First-principles data

CuHfO3 (P21) was studied in r2SCAN meta-GGA, where its largest atomic magnetic moment equals 0.60 μB, its μ_0M_s equals 0.00 T and its E(lowest non-FM order) − E(FM) equals -32 meV per magnetic atom.
Cr4 F2 O5 (No. 2) was studied in r²SCAN+U+rVV10, where its largest atomic magnetic moment equals 2.35 μB, its μ_0M_s equals 0.00 T and its E(lowest non-FM order) − E(FM) equals -34 meV per magnetic atom.
Within r2SCAN meta-GGA, cubic cobalt monogermanide (remark: the magnetic order is undecided) is found to have a largest atomic magnetic moment of 0.50 μB, a μ_0M_s of 0.00 T, an absolute spin polarisation at the Fermi level of 0.00 % and an E(lowest non-FM order) − E(FM) of -3 meV per magnetic atom.
Mo₂O₃ (molybdenum(III) oxide) (No. 163) was studied in r²SCAN+U, where its largest atomic magnetic moment equals 1.72 μB, its μ_0M_s equals 0.00 T and its E(lowest non-FM order) − E(FM) equals -288 meV per magnetic atom.
Within r2SCAN meta-GGA, Zr3InH2 (Ama2) is found to have a largest atomic magnetic moment of 0.15 μB, a μ_0M_s of 0.18 T and an absolute spin polarisation at the Fermi level of 10 %.
indium titanium oxide (InTi₄O₄) (No. 12) was studied in r2SCAN meta-GGA (remark: the magnetic order is undecided), where its largest atomic magnetic moment equals 0.09 μB, its μ_0M_s equals 0.01 T, its absolute spin polarisation at the Fermi level equals 24 % and its E(lowest non-FM order) − E(FM) equals 0.7 meV per magnetic atom.
Within r²SCANh, NdFeO3 (Pnma) (remark: 4f moments left out) is found to have a largest atomic magnetic moment of 3.93 μB, a μ_0M_s of 0.00 T and an E(lowest non-FM order) − E(FM) of -235 meV per magnetic atom. In experiments on it, the ordered moment is 4.57 μB (orthorhombic perovskite, powder, for Fe, neutron diffraction) and the saturation magnetisation is 0.0062 T (orthoferrite, weak net moment).
intermetallic Fe₃Co₇ (No. 12) was studied in r2SCAN meta-GGA, where its largest atomic magnetic moment equals 3.01 μB, its μ_0M_s equals 2.28 T, its absolute spin polarisation at the Fermi level equals 62 % and its E(lowest non-FM order) − E(FM) equals 161 meV per magnetic atom. When Fe3Co7 (Im-3m) is measured, the saturation magnetisation is 1.933 T (298 K).